First-principles data

At the r2SCAN level, AgNiSbS3 (space group #19) shows a Vzz(Sb) of -26.7 ×10²¹ V/m², a ηQ(Sb) of 0.45, a modulus of the antimony nuclear quadrupole coupling e²Qq/h of 350 MHz and a highest-frequency Sb NQR line of 101 MHz. According to r2SCAN, MgNiGa6 (space group #166) has a Vzz(Mg) of 1.38 ×10²¹ V/m², a ηQ(Mg) of 0.00, a modulus of the magnesium nuclear quadrupole coupling e²Qq/h of 6.65 MHz, a highest-frequency Mg NQR line of 2.00 MHz, a Vzz(Ni) of -1.02 ×10²¹ V/m² and a ηQ(Ni) of 0.00. According to r2SCAN, TiPt2Au (space group #59) has a Vzz(Ti) of 1.87 ×10²¹ V/m², a ηQ(Ti) of 0.50, a modulus of the titanium nuclear quadrupole coupling e²Qq/h of 11.2 MHz and a highest-frequency Ti NQR line of 2.33 MHz. At the r2SCAN level, V5Pt4Ga (space group #123) shows a Vzz(Ga) of -8.31 ×10²¹ V/m², a ηQ(Ga) of 0.00, a modulus of the gallium nuclear quadrupole coupling e²Qq/h of 34.3 MHz and a highest-frequency Ga NQR line of 17.2 MHz. According to r2SCAN, Ba5Mg4Ga (space group #123) has a Vzz(Ga) of -1.91 ×10²¹ V/m², a ηQ(Ga) of 0.00, a modulus of the gallium nuclear quadrupole coupling e²Qq/h of 7.90 MHz and a highest-frequency Ga NQR line of 3.95 MHz. According to r2SCAN+U, Cr2ZrO7 (space group Pnnm) has a Vzz(Cr) of 0.35 ×10²¹ V/m², a ηQ(Cr) of 0.26, a modulus of the chromium nuclear quadrupole coupling e²Qq/h of 1.28 MHz, a highest-frequency Cr NQR line of 0.646 MHz, a Vzz(Zr) of 0.50 ×10²¹ V/m² and a ηQ(Zr) of 0.68. At the r2SCAN+rVV10 level, C10H6F3LiN6 (space group #2) shows a Vzz(Li) of -0.08 ×10²¹ V/m², a ηQ(Li) of 0.69, a modulus of the lithium nuclear quadrupole coupling e²Qq/h of 0.077 MHz and a highest-frequency Li NQR line of 0.041 MHz. According to r2SCAN, BaCu2 (space group I41/amd) has a Vzz(Ba) of 5.68 ×10²¹ V/m², a ηQ(Ba) of 0.00, a modulus of the barium nuclear quadrupole coupling e²Qq/h of 32.4 MHz, a highest-frequency Ba NQR line of 16.2 MHz, a Vzz(Cu) of 5.28 ×10²¹ V/m² and a ηQ(Cu) of 0.01. At the r2SCAN level, Ac2Mn2O3Se2 (space group #139) shows a Vzz(Se) of 0.36 ×10²¹ V/m² and a ηQ(Se) of 0.00. At the r2SCAN+U level, CuWO4 (space group #14) shows a Vzz(Cu) of -16.7 ×10²¹ V/m², a ηQ(Cu) of 0.49, a modulus of the copper nuclear quadrupole coupling e²Qq/h of 88.7 MHz, a highest-frequency Cu NQR line of 46.1 MHz, a Vzz(W) of -57.6 ×10²¹ V/m² and a ηQ(W) of 0.29. According to r2SCAN, Sr(SCN)2 (space group #15) has a Vzz(N) of -3.73 ×10²¹ V/m², a ηQ(N) of 0.38, a modulus of the nitrogen nuclear quadrupole coupling e²Qq/h of 1.84 MHz, a highest-frequency N NQR line of 1.56 MHz, a Vzz(S) of 21.3 ×10²¹ V/m² and a ηQ(S) of 0.09. At the r2SCAN level, Mn2FeSi (space group I4/mmm) shows a Vzz(Fe) of 1.57 ×10²¹ V/m², a ηQ(Fe) of 0.00, a Vzz(Si) of 0.69 ×10²¹ V/m² and a ηQ(Si) of 0.00.